DFT results

Within r²SCAN+rVV10, the Fm-3m ZrN(100)/P2_13 RhSi(100) interface is found to have a separation work of 2.47 J m⁻², a shortest film–substrate distance of 2.30 Å and a contact potential of -2.44 eV.

InSe3 (P1) was studied in r²SCAN with spin–orbit coupling (remark: The undoped crystal's own electrons and holes change the coefficient by 10 μV/K or more up to 10¹⁹ per cm³ at 900 K, and the second set's often at heavier doping and lower temperature too. Those values, of which some even have their sign reversed, hang on the gap, and on giving electrons and holes the same relaxation time. r2SCAN usually makes a gap too narrow. HSE06 gives these bands a gap of 1.38 eV), where its Seebeck coefficient along the maximum-conductivity direction at zero doping and T = 600 K equals -757 μV/K, its Seebeck coefficient along the maximum-conductivity direction at zero doping and T = 900 K equals -544 μV/K, its thermoelectric power of the undoped crystal along its second-best conducting axis at 600 K equals -44 μV/K, its thermoelectric power of the undoped crystal along its second-best conducting axis at 900 K equals 11 μV/K, its thermoelectric power of the undoped crystal along its least conducting principal axis at 600 K equals -630 μV/K and its thermoelectric power of the undoped crystal along its least conducting principal axis at 900 K equals -482 μV/K.